Simulation summary

monoclinic dibarium trisilicate (No. 4), calculated at 600 K
functional: DFT (r2SCAN)
κ_lat (a axis): 1.0 W/m-K
lattice thermal conductivity along [010]: 1.6 W/m-K
κL,c: 0.96 W/m-K

La2NiPdO6 (C2/m)
functional: r2SCAN+U
ΔE_hull: 9 meV atom⁻¹
density: 7.32 g/cm³

triclinic Er4Zr3O12 (No. 2), Tc_Zr defect
functional: the study of a defect in HSE06 (with r2SCAN's lattice and size correction)
remark: 4f levels left out
donor ionisation energy EC − ED calculated with HSE06: 3.80 eV
acceptor transition level of the defect above the valence band maximum (HSE06): 4.35 eV
HSE06 depth of the defect's deepest level from the nearer band edge: 2.08 eV

cubic NaBa2TcH6 (No. 225)
functional: DFT (r2SCAN)
ΔE_hull: 0.0 meV atom⁻¹
atomization energy per atom: 3.05 eV/atom
density: 4.90 g/cm³

Co4Ni4Pt (I4/mmm)
functional: DFT (r2SCAN)
elastic shear modulus: 101 GPa
Young's modulus of elasticity: 264 GPa

AlN0.967Sb0.033 (No. 186), statistically disordered mixed crystal
functional: DFT (r2SCAN)
enthalpy of mixing: 103.8 meV atom⁻¹
regular solution parameter Ω: 6.441 eV per shared site
density: 3.42 g/cm³
volume expansion relative to Vegard's rule: -0.2 %

Sr3Cr2HfO9 (C2)
functional: r2SCAN+U shifted to the HSE06 gap
calculated absorption onset relative to the band gap: 0.23 eV
direct-transition absorption onset at α = 10 × 10⁴ cm⁻¹: 2.70 eV
α_dir(589 nm): 0.00 per μm
photovoltaic efficiency limit of a 0.5 μm film from direct optical transitions: 9.8 %

monoclinic CuAgAl2S3Te (No. 6)
functional: DFT (LDA)
remark: doubtful: it includes the strain energy of another functional's geometry
relative energy vs. the P1 ordering with 67% heteroatomic pairs: 76.07 meV atom⁻¹

hexagonal Li2Ba2PSb(11-20) surface (No. 187), 4.7 Å thick film
functional: DFT-PBEsol
specific surface energy: 0.55 J/m²

tetragonal Y2Au2Al (No. 127)
functional: DFT (r2SCAN)
yttrium 4d occupation number per atom: 2.1
EF-referenced center of mass of the occupied Y 4d partial DOS: -2.60 eV
gold 5d occupation number per atom: 9.5
EF-referenced center of mass of the occupied Au 5d partial DOS: -5.29 eV
aluminum 3p occupation number per atom: 2.5
EF-referenced center of mass of the occupied Al 3p partial DOS: -2.24 eV

cubic aluminum arsenide
functional: PET-OMAD, Reuss's bound at 300 K, on a structure that the potential relaxed and DFT didn't
B0: 66 GPa
experiment: bulk modulus 78.1 GPa

orthorhombic Sr2OI2 (No. 72), calculated at 300 K
functional: r2SCAN+rVV10
κ_lat (a axis): 0.59 W/m-K
lattice thermal conductivity along [010]: 0.70 W/m-K
κL,c: 1.6 W/m-K